Within r2SCAN, Ca3Pt8In in R3m is found to have a plasma frequency of 3.67 eV, a rms Fermi velocity of 4.58 ×10⁵ m/s, a resistivity times mean free path of 18.4 ×10⁻¹⁶ Ω m², a lowest plasma frequency of 3.43 eV, a highest plasma frequency of 3.79 eV and a resistivity times mean free path along best axis of 17.1 ×10⁻¹⁶ Ω m². Sc3C2Sb in #194 was studied in r2SCAN, where its plasma frequency equals 4.48 eV, its rms Fermi velocity equals 4.57 ×10⁵ m/s, its resistivity times mean free path equals 19.0 ×10⁻¹⁶ Ω m², its lowest plasma frequency equals 0.60 eV, its highest plasma frequency equals 5.47 eV and its resistivity times mean free path along best axis equals 13.0 ×10⁻¹⁶ Ω m². Within r2SCAN, CoMgP in #62 is found to have a plasma frequency of 3.41 eV, a rms Fermi velocity of 3.73 ×10⁵ m/s, a resistivity times mean free path of 16.8 ×10⁻¹⁶ Ω m², a lowest plasma frequency of 1.78 eV, a highest plasma frequency of 4.62 eV and a resistivity times mean free path along best axis of 9.07 ×10⁻¹⁶ Ω m². Bi2SrF11 in #72 was studied in r2SCAN, where its plasma frequency equals 1.42 eV, its rms Fermi velocity equals 2.32 ×10⁵ m/s, its resistivity times mean free path equals 63.2 ×10⁻¹⁶ Ω m², its lowest plasma frequency equals 0.27 eV, its highest plasma frequency equals 1.82 eV and its resistivity times mean free path along best axis equals 40.0 ×10⁻¹⁶ Ω m². Within r2SCAN, CrTiAs in #62 is found to have a plasma frequency of 1.35 eV, a rms Fermi velocity of 2.11 ×10⁵ m/s, a resistivity times mean free path of 59.9 ×10⁻¹⁶ Ω m², a lowest plasma frequency of 1.21 eV, a highest plasma frequency of 1.45 eV and a resistivity times mean free path along best axis of 54.8 ×10⁻¹⁶ Ω m². Within r2SCAN, RuMn3 in #71 is found to have a plasma frequency of 2.91 eV, a rms Fermi velocity of 3.04 ×10⁵ m/s, a resistivity times mean free path of 19.5 ×10⁻¹⁶ Ω m², a lowest plasma frequency of 1.80 eV, a highest plasma frequency of 3.60 eV and a resistivity times mean free path along best axis of 12.8 ×10⁻¹⁶ Ω m². Cu4Zr3Mg in #139 was studied in r2SCAN, where its plasma frequency equals 3.23 eV, its rms Fermi velocity equals 2.99 ×10⁵ m/s, its resistivity times mean free path equals 15.4 ×10⁻¹⁶ Ω m², its lowest plasma frequency equals 3.20 eV, its highest plasma frequency equals 3.25 eV and its resistivity times mean free path along best axis equals 15.4 ×10⁻¹⁶ Ω m². Zn4MgLa in #191 was studied in r2SCAN, where its plasma frequency equals 4.71 eV, its rms Fermi velocity equals 5.40 ×10⁵ m/s, its resistivity times mean free path equals 13.4 ×10⁻¹⁶ Ω m², its lowest plasma frequency equals 3.61 eV, its highest plasma frequency equals 5.17 eV and its resistivity times mean free path along best axis equals 11.5 ×10⁻¹⁶ Ω m². In2La2Ca in #127 was studied in r2SCAN, where its plasma frequency equals 1.98 eV, its rms Fermi velocity equals 2.61 ×10⁵ m/s, its resistivity times mean free path equals 34.2 ×10⁻¹⁶ Ω m², its lowest plasma frequency equals 1.38 eV, its highest plasma frequency equals 2.82 eV and its resistivity times mean free path along best axis equals 17.4 ×10⁻¹⁶ Ω m². PdLaP in #194 was studied in r2SCAN, where its plasma frequency equals 1.73 eV, its rms Fermi velocity equals 3.99 ×10⁵ m/s, its resistivity times mean free path equals 72.4 ×10⁻¹⁶ Ω m², its lowest plasma frequency equals 0.95 eV, its highest plasma frequency equals 2.01 eV and its resistivity times mean free path along best axis equals 56.3 ×10⁻¹⁶ Ω m². Within r2SCAN+rVV10, Y2MgP in R-3m is found to have a plasma frequency of 2.74 eV, a rms Fermi velocity of 3.66 ×10⁵ m/s, a resistivity times mean free path of 26.3 ×10⁻¹⁶ Ω m², a lowest plasma frequency of 1.84 eV, a highest plasma frequency of 3.09 eV and a resistivity times mean free path along best axis of 21.4 ×10⁻¹⁶ Ω m². Within r2SCAN, Ga2Cu9Y in #141 is found to have a plasma frequency of 4.33 eV, a rms Fermi velocity of 4.57 ×10⁵ m/s, a resistivity times mean free path of 13.2 ×10⁻¹⁶ Ω m², a lowest plasma frequency of 4.29 eV, a highest plasma frequency of 4.35 eV and a resistivity times mean free path along best axis of 12.9 ×10⁻¹⁶ Ω m². Ga2InBa8 in #12 was studied in r2SCAN, where its plasma frequency equals 1.18 eV, its rms Fermi velocity equals 2.19 ×10⁵ m/s, its resistivity times mean free path equals 85.6 ×10⁻¹⁶ Ω m², its lowest plasma frequency equals 0.96 eV, its highest plasma frequency equals 1.29 eV and its resistivity times mean free path along best axis equals 70.9 ×10⁻¹⁶ Ω m². Within r2SCAN, Sc4RhTe in Pnma is found to have a plasma frequency of 1.68 eV, a rms Fermi velocity of 1.83 ×10⁵ m/s, a resistivity times mean free path of 35.4 ×10⁻¹⁶ Ω m², a lowest plasma frequency of 1.03 eV, a highest plasma frequency of 2.51 eV and a resistivity times mean free path along best axis of 17.1 ×10⁻¹⁶ Ω m². Within r2SCAN, CaMg7Al5 in Imm2 is found to have a plasma frequency of 5.04 eV, a rms Fermi velocity of 7.32 ×10⁵ m/s, a resistivity times mean free path of 15.1 ×10⁻¹⁶ Ω m², a lowest plasma frequency of 4.24 eV, a highest plasma frequency of 5.84 eV and a resistivity times mean free path along best axis of 12.0 ×10⁻¹⁶ Ω m². Within r2SCAN, GaY6Se2S3 in #12 is found to have a plasma frequency of 4.00 eV, a rms Fermi velocity of 6.50 ×10⁵ m/s, a resistivity times mean free path of 20.5 ×10⁻¹⁶ Ω m², a lowest plasma frequency of 3.85 eV, a highest plasma frequency of 4.25 eV and a resistivity times mean free path along best axis of 18.8 ×10⁻¹⁶ Ω m². Zn3Mo4Nb2C3 in #15 was studied in r2SCAN, where its plasma frequency equals 2.81 eV, its rms Fermi velocity equals 2.98 ×10⁵ m/s, its resistivity times mean free path equals 20.0 ×10⁻¹⁶ Ω m², its lowest plasma frequency equals 2.15 eV, its highest plasma frequency equals 3.09 eV and its resistivity times mean free path along best axis equals 16.7 ×10⁻¹⁶ Ω m². Within r2SCAN, ZnPtRh in #6 is found to have a plasma frequency of 5.68 eV, a rms Fermi velocity of 5.13 ×10⁵ m/s, a resistivity times mean free path of 8.29 ×10⁻¹⁶ Ω m², a lowest plasma frequency of 4.73 eV, a highest plasma frequency of 6.62 eV and a resistivity times mean free path along best axis of 6.03 ×10⁻¹⁶ Ω m². Within r2SCAN, Mg2AcCa in #225 is found to have a plasma frequency of 3.85 eV, a rms Fermi velocity of 4.40 ×10⁵ m/s and a resistivity times mean free path of 15.5 ×10⁻¹⁶ Ω m². Y4CaTe5 in #87 was studied in r2SCAN+rVV10, where its plasma frequency equals 4.53 eV, its rms Fermi velocity equals 6.78 ×10⁵ m/s, its resistivity times mean free path equals 17.3 ×10⁻¹⁶ Ω m², its lowest plasma frequency equals 4.22 eV, its highest plasma frequency equals 5.08 eV and its resistivity times mean free path along best axis equals 14.5 ×10⁻¹⁶ Ω m². In3ZnAg4Sr2 in #115 was studied in r2SCAN, where its plasma frequency equals 5.22 eV, its rms Fermi velocity equals 6.84 ×10⁵ m/s, its resistivity times mean free path equals 13.3 ×10⁻¹⁶ Ω m², its lowest plasma frequency equals 4.34 eV, its highest plasma frequency equals 5.61 eV and its resistivity times mean free path along best axis equals 11.2 ×10⁻¹⁶ Ω m². Within r2SCAN, MoTiSi in #62 is found to have a plasma frequency of 3.16 eV, a rms Fermi velocity of 3.52 ×10⁵ m/s, a resistivity times mean free path of 18.7 ×10⁻¹⁶ Ω m², a lowest plasma frequency of 2.82 eV, a highest plasma frequency of 3.39 eV and a resistivity times mean free path along best axis of 16.4 ×10⁻¹⁶ Ω m². NiMnPdS4 in Imma was studied in r2SCAN, where its plasma frequency equals 2.65 eV, its rms Fermi velocity equals 3.41 ×10⁵ m/s, its resistivity times mean free path equals 25.8 ×10⁻¹⁶ Ω m², its lowest plasma frequency equals 2.38 eV, its highest plasma frequency equals 3.02 eV and its resistivity times mean free path along best axis equals 20.6 ×10⁻¹⁶ Ω m². Within r2SCAN, cubic Laves phase Co2Y is found to have a plasma frequency of 3.10 eV, a rms Fermi velocity of 2.35 ×10⁵ m/s, a resistivity times mean free path of 15.7 ×10⁻¹⁶ Ω m² and a spin polarisation of current of 37 %.